Calculated properties

r²SCAN predicts that MnRhGa in P63/mmc, No. 194 has a formation energy of -0.54 eV/atom.

r²SCAN+rVV10 with HSE06 band edges gives F-43m BeTe(110) on P-4m2 InGaAs2(112) [zincblende (110)] (remark: not checked against measurements) a valence offset (film less substrate) of -0.50 eV and a conduction offset (film less substrate) of 1.32 eV.